First-principles data

Task: estimate the r2SCAN result for Hf2Ir2Co2GaAl (space group P-4m2) (-2.4% biaxial strain in the (001) plane).
Answer: density of electronic states g(E) within roughly 0.2 eV on either side of the Fermi level 0.256 states/eV per atom, electron spin polarization in an energy window around EF 98.12 % and maximum spin magnetic moment on a single atom 1.235 μ_B

Q: What does r2SCAN give for tetragonal Sc4Bi2PSe (space group #123)?
A: The density of electronic states g(E) within roughly 0.2 eV on either side of the Fermi level is 0.291 states/eV per atom, the Voigt–Reuss–Hill shear modulus is 47.39 GPa, the Hill Young's modulus EH is 117.8 GPa, the c11 is 172.5 GPa, the c12 is 28.31 GPa and the c13 is 28.21 GPa.

Q: What does MS-B86bl give for trigonal Ti2ZrSe2Te4 (space group #156) (biaxially strained by +0.8% in the (0001) plane)?
A: The density of electronic states g(E) within roughly 0.2 eV on either side of the Fermi level is 0.513 states/eV per atom.

Q: What does HISS give for Ca2LaInN (space group P4/mmm)?
A: The density of electronic states g(E) within roughly 0.2 eV on either side of the Fermi level is 0.523 states/eV per atom.

Task: estimate the PBEsol result for the (0001) surface of TiGe2 (space group P6222) (11.3 Å film).
Answer: density of electronic states g(E) within roughly 0.2 eV on either side of the Fermi level 0.604 states/eV per atom

Q: What does PBEsol give for monoclinic Ba2CdAuZn4 (space group #6) (remark: doubtful: it relaxed to a cell whose proportions differ from the given one's by over 8%)?
A: The density of electronic states g(E) within roughly 0.2 eV on either side of the Fermi level is 0.627 states/eV per atom.

Task: estimate the r2SCAN result for tetragonal Fe5Pt2PdNi2(110) surface (space group #123) (d_slab = 5.6 Å).
Answer: density of electronic states g(E) within roughly 0.2 eV on either side of the Fermi level 0.722 states/eV per atom and maximum spin magnetic moment on a single atom 3.422 μ_B

Task: estimate the SCAN result for rutile WO2 (space group #136).
Answer: density of electronic states g(E) within roughly 0.2 eV on either side of the Fermi level 0.285 states/eV per atom

Q: What does BEEF-vdW give for orthorhombic Al3Ni2 (space group #71) (biaxially strained by -1% in the (100) plane)?
A: The density of electronic states g(E) within roughly 0.2 eV on either side of the Fermi level is 0.431 states/eV per atom, the strain-induced change in total energy is 1.967 meV per atom and the mean biaxial stress (tension positive) is -2.334 GPa.

Q: What does HSE06 give for ErPdBi (space group F-43m)?
A: The density of electronic states g(E) within roughly 0.2 eV on either side of the Fermi level is 0.017 states/eV per atom and the maximum spin magnetic moment on a single atom is 2.986 μ_B.

Q: What does LDA give for ZrMoSi (space group P-62m)?
A: The density of electronic states g(E) within roughly 0.2 eV on either side of the Fermi level is 1.059 states/eV per atom.

Q: What does PBEsol give for tetragonal SmAg2Ge2 (space group #139) (+2% equibiaxial strain in (001), other strain components zero)?
A: The density of electronic states g(E) within roughly 0.2 eV on either side of the Fermi level is 2.404 states/eV per atom, the electron spin polarization in an energy window around EF is 88.08 %, the maximum spin magnetic moment on a single atom is 5.438 μ_B, the strain-induced change in total energy is 7.612 meV per atom and the mean biaxial stress (tension positive) is 3.198 GPa.

Task: estimate the rMS-RPBEl result for hexagonal TiSe (space group #194) (uniaxially strained by +0.5% along [0001]).
Answer: density of electronic states g(E) within roughly 0.2 eV on either side of the Fermi level 0.526 states/eV per atom, average vF 2.511 10⁵ m/s, strain-induced change in total energy 0.245 meV per atom and uniaxial stress σ (positive in tension) 0.938 GPa

Q: What does PBEsol give for antiperovskite La3InO (space group Pm-3m)?
A: The density of electronic states g(E) within roughly 0.2 eV on either side of the Fermi level is 0.620 states/eV per atom, the Voigt–Reuss–Hill shear modulus is 40.10 GPa, the Hill Young's modulus EH is 101.7 GPa, the c11 is 134.4 GPa, the c12 is 42.35 GPa and the c44 is 36.58 GPa.

Task: estimate the LDA result for beta1-Cu3Al (biaxially strained by -0.75% in the (110) plane).
Answer: density of electronic states g(E) within roughly 0.2 eV on either side of the Fermi level 0.262 states/eV per atom and average vF 11.92 10⁵ m/s

Q: What does OFR2 give for LaHgGa (space group P63/mmc) (on the lattice of LaZnGa)?
A: The density of electronic states g(E) within roughly 0.2 eV on either side of the Fermi level is 0.706 states/eV per atom.

Task: estimate the vdW-DF-C09 result for tetragonal Pd8Sn (space group #139).
Answer: density of electronic states g(E) within roughly 0.2 eV on either side of the Fermi level 1.035 states/eV per atom

Task: estimate the r2SCAN result for ZrCuAl (space group P-62m).
Answer: density of electronic states g(E) within roughly 0.2 eV on either side of the Fermi level 0.369 states/eV per atom

Task: estimate the HSE06 result for tetragonal Ga3AsN2 (space group #119).
Answer: density of electronic states g(E) within roughly 0.2 eV on either side of the Fermi level 0.051 states/eV per atom

Task: estimate the r2SCAN+SOC result for orthorhombic HfPt3Pd4(010) surface (space group #71) (d_slab = 9.9 Å).
Answer: density of electronic states g(E) within roughly 0.2 eV on either side of the Fermi level 0.789 states/eV per atom

Q: What does optB86b-vdW give for trigonal InMnVCl6 (space group #149)?
A: The density of electronic states g(E) within roughly 0.2 eV on either side of the Fermi level is 0.660 states/eV per atom, the electron spin polarization in an energy window around EF is 100 % and the maximum spin magnetic moment on a single atom is 4.332 μ_B.

Task: estimate the SG4 result for trigonal Nb3CoNi2Si3 (space group #156) (lattice fixed to that of Hf3CoNi2Si3) (remark: doubtful: the average over energy may be far from the value at the Fermi level itself, and can even change the other way).
Answer: density of electronic states g(E) within roughly 0.2 eV on either side of the Fermi level 0.582 states/eV per atom

Q: What does r2SCAN give for the (110) surface of TaIr4Al5 (space group P4/mmm) (8.3 Å film)?
A: The density of electronic states g(E) within roughly 0.2 eV on either side of the Fermi level is 0.382 states/eV per atom.

Q: What does HSE06 give for ZrWCoSi2 (space group I-4m2) (+3% biaxial strain in the (110) plane, other dimensions held)?
A: The density of electronic states g(E) within roughly 0.2 eV on either side of the Fermi level is 0.292 states/eV per atom, the electron spin polarization in an energy window around EF is -13.71 %, the maximum spin magnetic moment on a single atom is 2.114 μ_B, the strain-induced change in total energy is 35.89 meV per atom and the mean biaxial stress (tension positive) is 11.87 GPa.